First-principles data

Crystal & Symmetry & Case & Theory & Remark & Result \\
\hline
CoPdTi$_{2}$ & Pm & - & vdW-DF-cx & - & D(E) averaged from about 0.2 eV below to about 0.2 eV above E$_{F}$ 0.907 states/eV per atom; average electron speed at the Fermi level 2.343 10⁵ m/s \\
ferroelectric orthorhombic ZrO$_{2}$ & - & N$_\text{O}$ center, Wyckoff site 4a, x = 0.13, y = 0.43, z = 0.36 & r2SCAN with HSE06 band edges & further charges may be stable & emission linewidth at room temperature for electron capture by the 0 charge state 0.63 eV \\
NaVH$_{3}$BP$_{2}$O$_{10}$ & C2/c & - & r2SCAN+U & - & computed lowest direct bandgap 1.78 eV \\
ordered Y$_{3}$CTe$_{1.5}$Se$_{0.5}$ & C2/m & - & DFT-r2SCAN & - & elastic tensor component C$_{46}$ -6.0 GPa \\